Simulation summary

Formula, Space group, Functional, Absorptive part of the interband relative permittivity at 0.5 eV, Absorptive part of the interband relative permittivity at 0.75 eV, Absorptive part of the interband relative permittivity at 1 eV, Absorptive part of the interband relative permittivity at 1.25 eV, Absorptive part of the interband relative permittivity at 1.5 eV, Absorptive part of the interband relative permittivity at 2 eV
Sr3Mg4Pd4, Immm, r2SCAN, 70, 38, 37, 28, 18, 10